DFT results

Compound & Space group & Functional & Result \\
\hline
TiZr4Te8 & R-3m & r2SCAN+rVV10 & Fermi-level density of states g(E_F) in the presence of SOC 0.45 per eV per atom \\
Pt6Pd5Fe & Immm & DFT (r2SCAN) & Fermi-level density of states g(E_F) in the presence of SOC 1.04 per eV per atom \\
Ti2CTe & R3m & DFT (r2SCAN) & Fermi-level density of states g(E_F) in the presence of SOC 0.23 per eV per atom \\
AlPtRuMn & F-43m & DFT (r2SCAN) & Fermi-level density of states g(E_F) in the presence of SOC 0.33 per eV per atom; atomization energy per atom with SOC 5.23 eV/atom \\
SnGa3Y4 & Pmm2 & DFT (r2SCAN) & Fermi-level density of states g(E_F) in the presence of SOC 0.56 per eV per atom \\
Ta3S4 & C2/m & DFT (r2SCAN) & Fermi-level density of states g(E_F) in the presence of SOC 0.42 per eV per atom; atomization energy per atom with SOC 5.97 eV/atom \\
PdAcDyTe3 & P2_1/m & r2SCAN+rVV10 & Fermi-level density of states g(E_F) in the presence of SOC 0.03 per eV per atom \\
Ac2SI2 & R-3m & r2SCAN+rVV10 & Fermi-level density of states g(E_F) in the presence of SOC 0.26 per eV per atom \\